First-principles data

With DFT-HSE06, we obtain for Ti-site Nb (Nb_{Ti}) in monoclinic Ga4TiO8 in #12 (remark: further charges may be stable) a donor level (0/+1) above Ev of 3.53 eV and a donor level (0/+1) below Ec of 0.73 eV.
Calculations on tetragonal ordered Hf2Ge0.5Si0.5 in #97 with DFT-r2SCAN yield a ρ0 × λ (∥ c) of 11.85 10⁻¹⁶ Ω m².
With DFT-r2SCAN, we obtain for tetragonal Al5P2AsN2 in #119 (external pressure of 6 GPa) a wavenumber of the lowest-lying optical phonon at the Brillouin zone centre (negative if imaginary) of 79.01 1/cm, a mean high-frequency relative permittivity of 7.074 and a n_avg (long-wavelength limit, mean over directions) of 2.660.
With DFT-r2SCAN, we obtain for Al3GaS2Te4 in P1 a calculated density of 4.075 g/cm3, a lattice parameter a of 7.026 Å, a unit-cell parameter b of 7.027 Å, a cell length c of 7.223 Å and an average nearest-neighbor distance for aluminum atoms of 2.199 Å.